First-principles data

We ran r²SCAN with HSE06 band edges on Nd on Ca's site in KCaF3 (Pnma) (in the growth that favours it most) and found that its E$_{form}$ (E$_F$ at midgap) is -1.95 eV.

We ran r²SCAN+rVV10 with HSE06 band edges on a Sb substitutional on Se ($\mathrm{Sb_{Se}}$) in 2H epsilon-GaSe (2i site at (2/3, 1/3, 0.15), under the growth conditions most favorable for the defect) and found that its E$_{form}$ (E$_F$ at midgap) is 0.61 eV.

When an interstitial H atom ($\mathrm{H_{i}}$) in Ga$_2$Si$_2$O$_7$ (P2$_1$/c) (under the most favorable growth conditions for the defect) is calculated with r²SCAN with HSE06 band edges, the E$_{form}$ (E$_F$ at midgap) is 0.53 eV.

We ran r²SCAN+rVV10 with HSE06 band edges on a Sb substitutional on Ge ($\mathrm{Sb_{Ge}}$) in GeSeS (P2$_1$/c) (under the most favorable growth conditions for the defect) and found that its E$_{form}$ (E$_F$ at midgap) is 1.14 eV.

When a N substitutional on O ($\mathrm{N_{O}}$) in K$_2$Si$_2$O$_5$ (Cc) (lattice site 4a (0.18 0.17 0.32), growth environment most favourable for its incorporation) is calculated with r²SCAN with HSE06 band edges (remark: further charges may be stable), the E$_{form}$ (E$_F$ at midgap) is 1.54 eV.

We ran r²SCAN+rVV10 with HSE06 band edges on an O substitutional on Se ($\mathrm{O_{Se}}$) in BiAgP$_2$Se$_6$ (R-3) (Wyckoff site 18f, x = 0.0, y = 0.37, z = 0.63, optimal growth conditions for forming this defect) and found that its E$_{form}$ (E$_F$ at midgap) is 0.66 eV.

We ran r²SCAN+rVV10 with HSE06 band edges on the Ca vacancy ($\mathrm{V_{Ca}}$) in C$_4$H$_4$CaO$_6$ (C2/c) (equilibrated with the crystal's decomposition phases) (remark: further charges may be stable) and found that its E$_{form}$ (E$_F$ at midgap) is 2.60 eV.

We ran r²SCAN+rVV10 with HSE06 band edges on Mg vacancy in Mg2TeSe (P3m1) (site 1a at 0 0 0, in the growth that favours it most) and found that its E$_{form}$ (E$_F$ at midgap) is 1.81 eV.

We ran r²SCAN with HSE06 band edges on an O substitutional on F ($\mathrm{O_{F}}$) in GaZnBaF$_7$ (P2$_1$/c) (4e position (0.02, 0.52, 0.73), grown under conditions most conducive to this defect) and found that its E$_{form}$ (E$_F$ at midgap) is 1.42 eV.

When a Sr substitutional on La ($\mathrm{Sr_{La}}$) in LaHPo (P-6m2) (under the most favorable growth conditions for the defect) is calculated with r²SCAN with HSE06 band edges (remark: further charges may be stable), the E$_{form}$ (E$_F$ at midgap) is 1.57 eV.

When a Mg substitutional on Ga ($\mathrm{Mg_{Ga}}$) in AlGaSb$_2$ (P-4m2) (under the most favorable growth conditions for the defect) is calculated with r²SCAN+rVV10 with HSE06 band edges, the E$_{form}$ (E$_F$ at midgap) is 0.31 eV.

We ran r²SCAN with HSE06 band edges on the O vacancy ($\mathrm{V_{O}}$) in dolomite-type CaSnB$_2$O$_6$ (under the most favorable growth conditions for the defect) (remark: further charges may be stable) and found that its E$_{form}$ (E$_F$ at midgap) is 2.32 eV.

We ran r²SCAN+rVV10 with HSE06 band edges on a C substitutional on P ($\mathrm{C_{P}}$) in InCdPSe (R3m) (under the most favorable growth conditions for the defect) and found that its E$_{form}$ (E$_F$ at midgap) is 2.82 eV.

We ran r²SCAN+rVV10 with HSE06 band edges on a F substitutional on Te ($\mathrm{F_{Te}}$) in In$_2$TeSe$_2$ (I4$_1$md) (under the most favorable growth conditions for the defect) and found that its E$_{form}$ (E$_F$ at midgap) is 1.53 eV.

We ran r²SCAN with HSE06 band edges on a Si substitutional on As ($\mathrm{Si_{As}}$) in BaZn$_2$As$_2$O$_8$ (P2$_1$/c) (4e position (0.06, 0.09, 0.74), grown under conditions most conducive to this defect) (remark: further charges may be stable) and found that its E$_{form}$ (E$_F$ at midgap) is 1.03 eV.

When a F substitutional on O ($\mathrm{F_{O}}$) in InScO$_3$ (R-3) (under the most favorable growth conditions for the defect) is calculated with r²SCAN with HSE06 band edges, the E$_{form}$ (E$_F$ at midgap) is -0.33 eV.

When an Al substitutional on Mg ($\mathrm{Al_{Mg}}$) in GaMg$_2$CuSe$_4$ (I-42m) (under the most favorable growth conditions for the defect) is calculated with r²SCAN with HSE06 band edges (remark: further charges may be stable), the E$_{form}$ (E$_F$ at midgap) is 0.09 eV.

We ran r²SCAN with HSE06 band edges on Li on Sr's site in Sr3WN4 (Pmn21) (site 2a at 0 0.14 0, in the growth that favours it most) (remark: further charges may be stable) and found that its E$_{form}$ (E$_F$ at midgap) is 1.31 eV.

We ran r²SCAN with HSE06 band edges on an interstitial H atom ($\mathrm{H_{i}}$) in stephanite (Ag$_5$SbS$_4$) (under the most favorable growth conditions for the defect) and found that its E$_{form}$ (E$_F$ at midgap) is 0.97 eV.

We ran r²SCAN+rVV10 with HSE06 band edges on the H vacancy ($\mathrm{V_{H}}$) in C$_8$H$_4$F$_3$N (P2$_1$/c) (4e site (0.1, 0.15, 0.89), in equilibrium with the decomposition products of the host) and found that its E$_{form}$ (E$_F$ at midgap) is 1.57 eV.

We ran r²SCAN with HSE06 band edges on a Br substitutional on S ($\mathrm{Br_{S}}$) in TbSF (P4/nmm) (under the most favorable growth conditions for the defect) and found that its E$_{form}$ (E$_F$ at midgap) is -0.86 eV.

We ran r²SCAN+rVV10 with HSE06 band edges on N on Te's site in CdZn4Te4Se (Imm2) (site 4d at 0 0.3 0.28, in the growth that favours it most) and found that its E$_{form}$ (E$_F$ at midgap) is 1.82 eV.

We ran r²SCAN+rVV10 with HSE06 band edges on a native Au interstitial ($\mathrm{Au_{i}}$) in AuNa$_2$Sb (Cmcm) (under the most favorable growth conditions for the defect) and found that its E$_{form}$ (E$_F$ at midgap) is 0.72 eV.

We ran r²SCAN+rVV10 with HSE06 band edges on antisite Te on the S sublattice ($\mathrm{Te_{S}}$) in ZnCu$_2$GeTe$_3$S (Cm) (under the most favorable growth conditions for the defect) (remark: Its formation energy is below zero at every Fermi level, so either the crystal takes up this defect in bulk, or a competing phase that would limit it isn't listed) and found that its E$_{form}$ (E$_F$ at midgap) is -0.22 eV.